monoclinic Ag2Au2Zn3 in No. 12 | DFT (r2SCAN) | Fermi-level DOS including spin-orbit effects 0.26 per eV per atom
Sr2ZnSnN in P21/m | r2SCAN+rVV10 (remark: metallic, and in good metals electrons carry most of the heat) | K/μ 1.79 | speed of longitudinal sound waves 4.12 km s⁻¹ | shear wave velocity 2.33 km s⁻¹ | mean acoustic wave velocity 2.59 km s⁻¹ | Debye temperature θD 263 K | minimum lattice thermal conductivity 0.57 W/(m·K)
orthorhombic AsBiNi4Sb2Zr3 in No. 23 | SevenNet-0 (machine-learned potential) | bulk modulus B0 117 GPa
iodargyrite (silver iodide) | optB88-vdW | formation energy per atom -0.20 eV per atom [observed: formation enthalpy = -62 kJ/mol (hexagonal, 298 K)]